- PdFeO$_4$ (No. 109): r2SCAN+U phonon free energy F$_{ph}$(50 K) 69 meV/atom, phonon free energy F$_{ph}$(100 K) 68 meV/atom, phonon free energy F$_{ph}$(200 K) 61 meV/atom, phonon free energy F$_{ph}$(298 K) 46 meV/atom, phonon free energy F$_{ph}$(600 K) -34 meV/atom, phonon free energy F$_{ph}$(1000 K) -195 meV/atom
- Al$_2$CaSe$_2$S$_2$ (No. 70): an estimate of Ce³⁺'s light (r2SCAN+U ΔSCF and a learned potential's force constants, scaled to measurement) estimated Ce³⁺ 5d→4f emission energy 2.85 eV
- Cu$_3$Ti$_2$ (No. 63), +4.5% shear strain between [001] and [100]: DFT (r2SCAN) electronic DOS in a window of about ±0.2 eV centered on the Fermi energy 0.522 states/eV per atom, spin polarization near the Fermi level 17.94 %, largest single-site spin moment (m$_{max}$) 0.584 Bohr magnetons, strain energy 5.288 meV/atom, τ 2.750 GPa
- Hg$_4$Cd$_2$STe$_5$ (No. 156), +1% uniaxial strain along [1-100]: Stillinger-Weber (force field) lowest Γ-point phonon frequency excluding acoustic modes (imaginary reported as negative) 20.56 1/cm